Calculated properties

C$_{8}$H$_{7}$IO$_{2}$Ru [P$\bar{1}$] / HSE06 hybrid DFT / theoretical least direct gap 3.44 eV / theoretical band gap with spin-orbit coupling 3.32 eV / theoretical least direct gap with spin-orbit coupling 3.32 eV
C$_{15}$H$_{13}$KN$_{2}$OS$_{2}$ [P$\bar{1}$] / r²SCAN+rVV10 / bulk over shear modulus 2.74 / longitudinal sound speed 3.47 km/s / transverse sound speed 1.72 km/s / mean sound speed 1.93 km/s / Debye temperature 260 K / minimum lattice thermal conductivity 0.79 W/(m K)
Tm2OS2 [P21/c] / r2SCAN meta-GGA (remark: 4f moments left out) / magnetic moment 0.0 μB per atom
A-Ce$_{2}$O$_{3}$ / DFT (PBEsol) / lattice constant a 3.789 Å / lattice constant c 5.933 Å / density 7.389 g/cm³ / mean distance to the nearest neighbour 2.357 Å / mean distance from Ce to its 7 nearest neighbours 2.443 Å; vs measured: a = 3.891, c = 6.059 Å (hexagonal), density = 6.86 g/cm³ (hexagonal, 298 K)
Ni$_{2}$CoV [I$\bar{4}$m2] / r2SCAN meta-GGA / absorption of a small sphere in water (400 to 700 nm) 6.9 μm²/μm³ / absorption of a small sphere in water (700 to 1350 nm) 2.5 μm²/μm³
Ni$_{3}$FeCa$_{2}$Ge$_{4}$ [P$\bar{4}$m2] / r2SCAN meta-GGA / electrons per atom (filled shells, Fe 3d) 6.7 / band centre from the Fermi level (filled shells, Fe 3d) -2.74 eV / electrons per atom (filled shells, Ni 3d) 8.9 / band centre from the Fermi level (filled shells, Ni 3d) -2.03 eV / electrons per atom (filled shells, Ge 4s) 1.5 / band centre from the Fermi level (filled shells, Ge 4s) -8.92 eV
SiC, N migration by the interstitial mechanism, 4H, charge 0, unpaired electrons: 1 / CCSD(T) embedded in RPA+ (remark: The program warned of lost_moment; this method missed its lab check) / migration barrier (within the (0 0 1) plane) 2.44 eV
GaPbCsTe$_{3}$ [Cmcm] / r²SCAN+rVV10 / energy above hull 38 meV/atom / cohesive energy 3.13 eV/atom / density 5.78 g/cm³ / formation energy with spin-orbit coupling -0.685 eV/atom
Cs2PdS2 [Cmc21], -2.4% biaxial strain in the (100) plane / DFT (PBEsol) / volume 28 Å³ per atom
CrCuNaCl$_{6}$ [C2] / r²SCAN+U / electrons per atom (filled shells, Cu 3d) 9.3 / band centre from the valence band top (filled shells, Cu 3d) -3.49 eV / electrons per atom (filled shells, Cr 3d) 4.4 / band centre from the valence band top (filled shells, Cr 3d) -2.23 eV / electrons per atom (filled shells, Cl 3p) 5.5 / band centre from the valence band top (filled shells, Cl 3p) -2.08 eV
pabstite (BaSnSi3O9) / the study of doping limits (r²SCAN, against HSE06's band edges) / n-type doping limit below the conduction-band bottom 0.59 eV / p-type doping limit above the valence-band top 1.05 eV
fluorite-type SrF$_{2}$ / HSE06+BSE / binding energy of the lowest direct exciton 1.359 eV / energy of the lowest bright exciton 7.814 eV / refractive index at 589 nm with excitons 1.565; vs measured: refractive index = 1.442 (at 589 nm, 298 K)
C7H8N4S [P21] / rev-vdW-DF2 / electron effective mass 6.06 electron masses
1T-NbSe$_{2}$, uniaxial [1$\bar{1}$00] strain of +0.75% / DFT-LDA / density of states within about 0.2 eV of the Fermi level 0.533 states/eV per atom / mean Fermi velocity 5.260 10⁵ m/s / energy relative to the unstrained cell 0.446 meV/atom / uniaxial stress, positive in tension 1.010 GPa
Zr$_{3}$ScC$_{4}$ [Pm$\bar{3}$m] / r2SCAN meta-GGA / volume 13 Å³ per atom
Pt$_{3}$Ni$_{2}$Co$_{2}$ [C2/m] / r2SCAN meta-GGA / field gradient Vzz (Co) -1.68 ×10²¹ V/m² / quadrupole coupling size (Co) 17.1 MHz / highest NQR line (Co) 3.47 MHz / field gradient Vzz (Ni) 1.12 ×10²¹ V/m² / field gradient's asymmetry (Ni) 0.53
IrSF [P3m1] / r²SCAN+SOC (remark: The undoped crystal's own electrons and holes change the coefficient by 10 μV/K or more up to 10¹⁸ per cm³ at 900 K, and the second set's often at heavier doping and lower temperature too. Those values hang on the gap, and on giving electrons and holes the same relaxation time. r2SCAN usually makes a gap too narrow. HSE06 gives these bands a gap of 1.90 eV) / undoped conductivity over relaxation time (600 K) 0.00014 ×10¹⁸ per Ω m s / undoped conductivity over relaxation time (900 K) 0.011 ×10¹⁸ per Ω m s
K7Nb(SO4)6 [R-3] / r2SCAN meta-GGA / electrons per atom (filled shells, K 3p) 6.0 / band centre from the valence band top (filled shells, K 3p) -10.72 eV / electrons per atom (filled shells, Nb 4d) 2.6 / band centre from the valence band top (filled shells, Nb 4d) -4.76 eV / electrons per atom (filled shells, S 3p) 1.2 / band centre from the valence band top (filled shells, S 3p) -5.72 eV
GaLiSe$_{2}$ [P$\bar{4}$m2] / r2SCAN meta-GGA / lowest optical phonon at the zone centre (negative if imaginary) 80.75 cm⁻¹
hexagonal Ti(0001)/tetragonal AlInAs$_{2}$(100) [zincblende (110)] / r²SCAN+rVV10 (remark: this method failed a lab check: work of separation) / work of separation 2.63 J/m²
chalcopyrite MgSiAs$_{2}$, p-type carriers / HSE06+SOC / highest power factor over relaxation time (300 K) 13 ×10¹⁰ W/(m K² s) / highest power factor over relaxation time (600 K) 39 ×10¹⁰ W/(m K² s) / highest power factor over relaxation time (900 K) 58 ×10¹⁰ W/(m K² s)
Al$_{2}$Se$_{2}$S [Cc] / HSE06 hybrid DFT / theoretical band gap 3.7 eV
CeKCs$_{2}$Cl$_{6}$ [Fm$\bar{3}$m] / r²SCAN+U shifted to the HSE06 gap / refractive index at long wavelengths 1.54 / electronic permittivity 2.36 / refractive index at 589 nm 1.55 / Abbe number 61 / onset of direct absorption at 1 per μm 6.04 eV / theoretical onset above band gap 1.30 eV
GaCdON [Pca2$_{1}$], N-site vacancy (VN) / r²SCAN with HSE06 band edges (remark: further charges may be stable) / zero phonon line (electron capture at charge +3) 0.92 eV / relaxation energy (electron capture at charge +3) 0.62 eV / mean phonon energy (electron capture at charge +3) 18 meV / lower bound on the Huang Rhys factor (electron capture at charge +3) 33.7 / classical barrier to nonradiative capture (electron capture at charge +3) 0.04 eV